{"formula": "ordered Mg0.4Cd0.2Zn0.4Se", "sg": "C2", "case": "temperature: 900, bands: hse06, carriers: electrons, doping: 19", "xc": "r²SCAN's bands fitted to HSE06's (with spin-orbit coupling)", "HSE06+SOC band gap of the bands used [eV]": 2.53}
{"formula": "Na2ZnSe2", "sg": "Ibam", "xc": "r²SCAN's bands fitted to HSE06's (with spin-orbit coupling)", "HSE06+SOC band gap of the bands used [eV]": 2.82}
{"formula": "RbZn4P3", "sg": "P4/mmm", "xc": "r²SCAN's bands fitted to HSE06's (with spin-orbit coupling)", "HSE06+SOC band gap of the bands used [eV]": 0.97}
{"formula": "ordered Sn0.5Ge0.5Te", "sg": "R3m", "xc": "r²SCAN's bands fitted to HSE06's (with spin-orbit coupling)", "HSE06+SOC band gap of the bands used [eV]": 0.33}